Calculated properties

With HSE06, we obtain for magnesium indium telluride (MgIn<sub>2</sub>Te<sub>4</sub>) [I-42m, no. 121] a computed minimum direct band gap of 1.52 eV, a computed band gap with SOC of 1.23 eV and a computed smallest direct gap including spin–orbit coupling (SOC) of 1.23 eV.
Calculations on NaV<sub>3</sub>O<sub>6</sub>(SO<sub>4</sub>)<sub>2</sub> [R32, no. 155] with HSE06 yield a computed minimum direct band gap of 3.59 eV and a computed band gap with SOC of 3.47 eV.
With r2SCAN+U, we obtain for Cu3Ta2O8 [P-1] a computed minimum direct band gap of 1.96 eV.
With HSE06, we obtain for zinc tin oxide (ZnSnO<sub>2</sub>) [C2/m, no. 12] a computed minimum direct band gap of 2.81 eV.
With r2SCAN+U, we obtain for strontium tungsten oxide (Sr<sub>2</sub>W<sub>3</sub>O<sub>10</sub>) [C2/m, no. 12] a computed minimum direct band gap of 1.16 eV and a computed band gap with SOC of 1.04 eV.
Calculations on YBiO2I2 [P4mm] with r2SCAN+rVV10 yield a computed minimum direct band gap of 2.66 eV and a computed band gap with SOC of 1.70 eV.
With r2SCAN+rVV10, we obtain for Tl<sub>2</sub>AgGeBr<sub>5</sub> [Cmc2<sub>1</sub>, no. 36] a computed minimum direct band gap of 2.12 eV and a computed band gap with SOC of 2.06 eV.
With HSE06, we obtain for HgFeCl2 [C2/m] a computed minimum direct band gap of 1.43 eV and a computed band gap with SOC of 0.82 eV.